{"compound": "Y5Ge4Se14", "space_group": "P1", "method": "r²SCAN+rVV10", "unit-cell volume [Å³]": 558.4, "number of atoms in the cell": 23}
{"compound": "Cs4Cu2BiP", "space_group": "Amm2", "method": "r2SCAN", "unit-cell volume (16 atoms) [Å³]": 599.8, "volume per atom [Å³]": 37.49}
{"compound": "ScTiPbN", "space_group": "P-6m2", "method": "MACE-MPA-0 (machine-learned potential)", "unit-cell volume [Å³]": 264.8, "number of formula units Z": 4}
{"compound": "orthorhombic Al2W3O12", "method": "BLYP", "unit-cell volume (68 atoms) [Å³]": 1118}
{"compound": "Ge9Si", "space_group": "R3m", "method": "GFN1-xTB (tight binding)", "unit-cell volume (hexagonal axes) [Å³]": 723.9, "number of formula units Z": 3, "volume per atom [Å³]": 24.13}
{"compound": "Co12Ag3Pd", "space_group": "P-6m2", "method": "EAM (force field)", "unit-cell volume (16 atoms) [Å³]": 202.1, "volume per atom [Å³]": 12.63}
{"compound": "RbLiMgO2", "space_group": "C2/m", "method": "r2SCAN", "unit-cell volume (20 atoms) [Å³]": 277.8}
{"compound": "CeGd2TaO7", "space_group": "Cmcm", "method": "r²SCAN+U", "unit-cell volume (Z = 4) [Å³]": 616.4, "volume per atom [Å³]": 14.01}
{"compound": "SiSb", "space_group": "R3m", "method": "rVV10", "unit-cell volume (hexagonal axes) [Å³]": 349.3, "number of formula units Z": 6, "volume per atom [Å³]": 29.11}
{"compound": "Fe4O5", "space_group": "Cmcm", "method": "rVV10", "unit-cell volume (36 atoms) [Å³]": 361.1}
{"compound": "Fe5Sb4", "space_group": "I4/m", "method": "PBEsol", "unit-cell volume (Z = 2) [Å³]": 307.8}
{"compound": "Nb5Te2S2", "space_group": "C2/m", "method": "PET-OMat-S (machine-learned potential)", "unit-cell volume (18 atoms) [Å³]": 350.5, "volume per atom [Å³]": 19.47}
{"compound": "antifluorite Li2Se", "method": "PET-OMATPES (a learned potential that was trained on r²SCAN), at its own relaxed structure and not DFT's", "unit-cell volume (Z = 4) [Å³]": 212.8}
{"compound": "RbCd2BO3BrCl", "space_group": "R3", "method": "HSE06", "unit-cell volume (hexagonal axes, Z = 3) [Å³]": 722.1}
{"compound": "In5Si", "space_group": "P2/m", "method": "PBEsol", "unit-cell volume (Z = 1) [Å³]": 144.1}
{"compound": "Ag2MgSnTe4", "space_group": "I-4", "method": "r²SCAN+rVV10", "unit-cell volume [Å³]": 528.5, "number of atoms in the cell": 16}
{"compound": "RbI3", "space_group": "Pnma", "method": "r²SCAN+rVV10", "unit-cell volume [Å³]": 685.3, "number of formula units Z": 4, "volume per atom [Å³]": 42.83}
{"compound": "Sb2Te3", "space_group": "P21/c", "method": "r²SCAN+rVV10", "unit-cell volume (20 atoms) [Å³]": 676.0}
{"compound": "Mn4N", "space_group": "Pm-3m", "method": "BLYP", "remark": "doubtful", "unit-cell volume (Z = 1) [Å³]": 54.81}
{"compound": "CaZrMoH6", "space_group": "F-43m", "method": "r2SCAN", "unit-cell volume (Z = 4) [Å³]": 338.4}
{"compound": "beta-Zn2V2O7", "space_group": "C2/m", "method": "PBE", "unit-cell volume [Å³]": 287.2, "number of formula units Z": 2}
{"compound": "Fe5O8", "space_group": "F-43m", "method": "r2SCAN", "unit-cell volume (Z = 4) [Å³]": 576.7, "volume per atom [Å³]": 11.09}
{"compound": "ZrAuAl", "space_group": "Amm2", "method": "r²SCAN+D3(BJ)", "unit-cell volume (Z = 2) [Å³]": 109.0}
{"compound": "HgZnSe2", "space_group": "P3m1", "method": "r2SCAN", "unit-cell volume (4 atoms) [Å³]": 104.1}
{"compound": "NiIrCu6", "space_group": "P4/mmm", "method": "PBEsol", "unit-cell volume [Å³]": 93.04, "number of atoms in the cell": 8, "volume per atom [Å³]": 11.63}
{"compound": "Ba3NiPd5", "space_group": "P-3m1", "method": "r2SCAN", "unit-cell volume [Å³]": 375.3, "number of formula units Z": 2}
{"compound": "Sn2Ge3S2Se3", "space_group": "R3m", "method": "HSEsol", "unit-cell volume (hexagonal axes, 30 atoms) [Å³]": 686.7}
{"compound": "Pb2NbO2(SeO3)2Cl", "space_group": "P21", "method": "r²SCAN+rVV10", "unit-cell volume (Z = 2) [Å³]": 454.4}
{"compound": "Ba2VO4", "space_group": "I4/mmm", "method": "r²SCAN+U", "unit-cell volume [Å³]": 212.7, "number of formula units Z": 2, "volume per atom [Å³]": 15.19}
{"compound": "CaPb", "space_group": "P4/mmm", "method": "r2SCAN", "unit-cell volume (Z = 1) [Å³]": 58.84}
{"compound": "FrLaO2", "space_group": "P63/mmc", "method": "HSE06", "unit-cell volume [Å³]": 173.9, "number of atoms in the cell": 8}
{"compound": "CsEuSiS4", "space_group": "P212121", "method": "r²SCAN+rVV10", "unit-cell volume (28 atoms) [Å³]": 767.5}